indium gallium antimonide (InGa₃Sb₄) (#156) by DFT (PBEsol) -> conventional cell volume 240.3 Å³, number of formula units Z 1
intermetallic Hf₄PdCu (#123) by r2SCAN meta-GGA -> conventional cell volume (6 atoms) 113.5 Å³
BaAl2PtAu (I4mm) by HSE06 hybrid DFT -> conventional cell volume 226.0 Å³, number of atoms in the cell 10
Zr2InB (R-3m) by DFT (PBEsol) -> conventional cell volume (hexagonal axes) 227.1 Å³, number of atoms in the cell 12
zirconium niobium oxide (ZrNb₃O₈) (#47) by MACE-MPA-0 (machine-learned potential) -> conventional cell volume 150.2 Å³, number of atoms in the cell 12, volume per atom 12.52 Å³
NbAu4 (I4/m) by DFT (PBEsol) -> conventional cell volume (Z = 2) 169.5 Å³, volume per atom 16.95 Å³
TaNb3N4 (C2/m) by DFT (PBE) -> conventional cell volume (16 atoms) 173.0 Å³, volume per atom 10.81 Å³
sodium titanium chloride (Na₃TiCl₆) (#14) by r2SCAN+U -> conventional cell volume (Z = 2) 460.0 Å³
LiCo2O4 (P2/m) by r2SCAN+U -> conventional cell volume (Z = 1) 64.96 Å³, volume per atom 9.280 Å³
potassium silver fluoride (KAg₄F₄) (#65) by DFT (PBE) -> conventional cell volume 299.5 Å³, number of formula units Z 2
intermetallic Mn₃Pd (#115) by MACE-MPA-0 (machine-learned potential) (remark: doubtful) -> conventional cell volume (Z = 1) 54.68 Å³
barium lead titanium oxide (Ba₂PbTiO₆) (#99) by PBE+U -> conventional cell volume 152.5 Å³, number of formula units Z 1
PbGe₂SiO₈ (#156) by SevenNet-0 (machine-learned potential) -> conventional cell volume (Z = 1) 275.4 Å³
intermetallic Ca₃Rh₈In (#160) by r2SCAN meta-GGA -> conventional cell volume (hexagonal axes) 620.3 Å³, number of formula units Z 3
intermetallic LaPt₃Sn (#99) by r2SCAN meta-GGA -> conventional cell volume 107.2 Å³, number of formula units Z 1, volume per atom 21.44 Å³
scandium carbide (Sc₄C₃) (#220) by PET-OMat-S+D3(BJ) (machine-learned potential) -> conventional cell volume 363.7 Å³, number of atoms in the cell 28